First-principles data

formula & space group & functional & plasma frequency [eV] & Fermi-surface rms average of v$_F$ [×10⁵ m/s] & interconnect figure of merit ρλ [×10⁻¹⁶ Ω m²] & minimum plasma energy ħω_p [eV] & largest intraband plasma frequency [eV] & product of resistivity and electron mean free path along the most favourable axis [×10⁻¹⁶ Ω m²] \\
\hline
Y$_2$RuIn & #123 & r²SCAN & 4.37 & 6.53 & 17.4 & 3.93 & 5.13 & 12.8 \\
Co2Pt & I41/amd & r²SCAN & 5.22 & 4.00 & 9.93 & 4.82 & 5.41 & 8.84 \\